Hf2Ni2Sn [Cmmm] / hybrid DFT (HSE06) / D(E) averaged from about 0.2 eV below to about 0.2 eV above E_F: 0.430 states/eV per atom
tantalum monoboride (TaB) [Cmcm], ε_[001] = -0.75%, uniaxial / rSCAN / D(E) averaged from about 0.2 eV below to about 0.2 eV above E_F: 0.206 states/eV per atom / average Fermi velocity: 6.696 10⁵ m/s
V3PbC [Cmcm] / DFT (PBEsol) / D(E) averaged from about 0.2 eV below to about 0.2 eV above E_F: 0.732 states/eV per atom
MgCo4Zn3 [P4/mmm] / hybrid DFT (HSE06) / D(E) averaged from about 0.2 eV below to about 0.2 eV above E_F: 0.240 states/eV per atom / spin polarization ratio near the Fermi energy: 13.37 % / maximum site-projected spin moment: 1.926 Bohr magnetons
AuAg2Sn (100) surface [I-4m2], slab thickness = 4.3 Å / HISS (remark: doubtful) / D(E) averaged from about 0.2 eV below to about 0.2 eV above E_F: 0.289 states/eV per atom
WAlO4 [Cmmm] / SCAN / D(E) averaged from about 0.2 eV below to about 0.2 eV above E_F: 0.136 states/eV per atom
β-molybdenum monoboride [Cmcm], (010) biaxial strain, ε = -0.5% / DFT (r2SCAN) / D(E) averaged from about 0.2 eV below to about 0.2 eV above E_F: 0.427 states/eV per atom / average Fermi velocity: 6.142 10⁵ m/s / strain energy per atom: 0.928 meV atom⁻¹ / ⟨σ_∥⟩ (tension positive): -2.993 GPa
Sc5FeZn4 (110) surface [P4/mmm], slab thickness = 9.1 Å / hybrid DFT (HSE06) / D(E) averaged from about 0.2 eV below to about 0.2 eV above E_F: 0.489 states/eV per atom / spin polarization ratio near the Fermi energy: -19.42 % / maximum site-projected spin moment: 2.767 Bohr magnetons
beta-molybdenum digermanide [I4/mmm], ε_[001] = -1.6%, uniaxial / OFR2 / D(E) averaged from about 0.2 eV below to about 0.2 eV above E_F: 0.162 states/eV per atom / average Fermi velocity: 4.022 10⁵ m/s / strain energy per atom: 3.966 meV atom⁻¹ / uniaxial stress (+ tensile, − compressive): -5.734 GPa
HfPd2Cu [I4/mmm] / r2SCAN+SOC / D(E) averaged from about 0.2 eV below to about 0.2 eV above E_F: 0.360 states/eV per atom / average Fermi velocity: 5.578 10⁵ m/s
WVSi2C4 [P3m1] / DFT (r2SCAN) / D(E) averaged from about 0.2 eV below to about 0.2 eV above E_F: 0.381 states/eV per atom
Fe6BSi2 [P-62m], (0001) biaxial strain, ε = +1.5% / hybrid DFT (HSE06) / D(E) averaged from about 0.2 eV below to about 0.2 eV above E_F: 0.312 states/eV per atom / spin polarization ratio near the Fermi energy: -40.92 % / maximum site-projected spin moment: 2.755 Bohr magnetons / strain energy per atom: 5.289 meV atom⁻¹ / ⟨σ_∥⟩ (tension positive): 4.882 GPa